formula & symmetry & method & unit-cell volume [Å³] & number of atoms in the cell & volume per atom [Å³] \\
\hline
GeHf2NiTe5 & P-3m1 & r2SCAN+rVV10 & 1937 & 72 & 26.90 \\